When Li8TiO6 in P63cm is calculated with r2SCAN shifted to the HSE06 gap, the absorption threshold for vertical transitions at α = 1 μm⁻¹ is 6.01 eV, the calculated absorption onset energy minus bandgap is 0.05 eV, the absorption threshold for vertical transitions at α = 10 μm⁻¹ is 6.18 eV, the optical absorption coefficient for vertical transitions at a wavelength of 589 nm is 0.00 per μm and the ideal solar cell efficiency for a 0.5 μm thick absorber with direct absorption only is 0.0 %.
When the (0001) face of δ1-molybdenum mononitride (terminated by a half-occupied layer of N, with Mo beneath) is calculated with r2SCAN meta-GGA, the directionally averaged tensile surface stress is 1.6 N/m.
We ran GW (G₀W₀@r2SCAN) on tetragonal Al₂GeSe in I4̄2d, No. 122 and found that its calculated smallest valence-to-conduction band separation at the same k-point is 2.30 eV, its Z_VBM is 0.77, its spectral weight of the quasiparticle peak at the CBM is 0.79, its calculated energy gap including spin-orbit interaction is 2.10 eV and its calculated minimum direct band gap with spin-orbit coupling is 2.22 eV.
We ran HSE06 hybrid DFT on tetragonal B₂AsSb in P4̄m2, No. 115 (-1.5% uniaxial deformation along [001]) and found that its calculated bandgap energy is 1.29 eV.
We ran r2SCAN meta-GGA on Sr6CaHf(BO4)(BO3)5 in P1 (no spin) and found that its mass per unit volume is 4.40 g cm⁻³ and its cohesive energy E_c is 6.35 eV per atom.
When tetragonal SrZnH₄ in I4₁/a, No. 88 is calculated with HSE06 hybrid DFT, the calculated smallest valence-to-conduction band separation at the same k-point is 4.19 eV.
When monoclinic K₂TlIn₃Br₆ in C2, No. 5 is calculated with GGA-PBEsol, the average high-frequency dielectric constant is 4.825 and the polarization-averaged long-wavelength refractive index is 2.197.
We ran r2SCAN meta-GGA on tetragonal YMg₂Pt₉ in P4/mmm, No. 123 and found that its reflectance at a wavelength of 450 nm is 66 %, its reflectance at a wavelength of 550 nm is 59 %, its reflectance at a wavelength of 633 nm is 54 % and its reflectance at a wavelength of 650 nm is 55 %.